Computed values

Calculations on a H monovacancy in C₇H₁₀Al₃FNO₁₂P₃ (space group P-1) (Wyckoff position 2i (0.07, 0.42, 0.41)) with r²SCAN+rVV10 with HSE06 band edges yield a (-1/0) CTL above the VBM of 4.28 eV and a (-1/0) CTL below the CBM of 0.90 eV. With HSE06, we obtain for a Ca self-interstitial in CaHAsO₄·H₂O (space group Pbcn) (remark: further charges may be stable) a (0/+2) CTL above the VBM of 3.66 eV and a (0/+2) CTL below the CBM of 2.62 eV. Calculations on the Y-La pair (Y_Al–La_Al) in alpha-Al₂O₃ (space group R-3c) with r²SCAN (remark: some electrons of La_Al–Y_Al(-2) may be the host's own) yield a (-2/-1) CTL above the VBM of 7.34 eV. Calculations on F vacancy in Sr3B6O11F2 (space group P21) (site 2a at 0.34 0.44 0.9) with HSE06 (remark: further charges may be stable) yield a (0/+1) CTL above the VBM of 5.16 eV, a (0/+1) CTL below the CBM of 2.09 eV, a (-1/0) CTL above the VBM of 6.16 eV and a (-1/0) CTL below the CBM of 1.08 eV. Calculations on a C atom occupying an O lattice site in α-MgSO₄ (8f lattice site located at 0, 0.25, 0.06) with HSE06 yield a (+1/+2) CTL above the VBM of 2.47 eV, a (+1/+2) CTL below the CBM of 5.32 eV, a (0/+1) CTL above the VBM of 3.15 eV, a (0/+1) CTL below the CBM of 4.64 eV, a (-1/0) CTL above the VBM of 4.80 eV and a (-1/0) CTL below the CBM of 2.99 eV. Calculations on a Ni monovacancy in CdI2-type NiO₂ with HSE06 yield a (0/+1) CTL above the VBM of 1.63 eV, a (0/+1) CTL below the CBM of 0.85 eV, a (-1/0) CTL above the VBM of 2.07 eV, a (-1/0) CTL below the CBM of 0.41 eV, a (-2/-1) CTL above the VBM of 2.35 eV and a (-2/-1) CTL below the CBM of 0.13 eV. With HSE06, we obtain for Si on Hf's site in monoclinic HfO2 (space group P21/c) a (0/+2) CTL above the VBM of 1.13 eV, a (0/+2) CTL below the CBM of 4.59 eV, a (-1/0) CTL above the VBM of 4.52 eV and a (-1/0) CTL below the CBM of 1.20 eV. Calculations on a F atom occupying a S lattice site in ordered Mg₀.₂Cd₀.₈S (space group I-4) (on the 8g position, fractional coordinates 0.1, 0.81, 0.76) with r²SCAN+rVV10 with HSE06 band edges (remark: further charges may be stable) yield a (-1/+1) CTL above the VBM of 2.16 eV and a (-1/+1) CTL below the CBM of 0.43 eV. Calculations on a Ni atom occupying an Ag lattice site in Ag₃BO₃ (space group R-3c) with HSE06 yield a (0/+1) CTL above the VBM of 1.34 eV and a (0/+1) CTL below the CBM of 0.87 eV. Calculations on an In self-interstitial in wolframite InTaO₄ with HSE06 yield a (+1/+3) CTL above the VBM of 3.83 eV and a (+1/+3) CTL below the CBM of 1.47 eV. Calculations on Mg on Al's site in Ga3AlP4 (space group I-42m) with HSE06 yield a (-1/0) CTL above the VBM of 0.07 eV and a (-1/0) CTL below the CBM of 2.22 eV. Calculations on a P atom occupying a S lattice site in marcasite FeS₂ (space group Pnnm) with r²SCAN with HSE06 band edges (remark: further charges may be stable) yield a (-1/0) CTL above the VBM of 1.00 eV and a (-1/0) CTL below the CBM of 1.23 eV.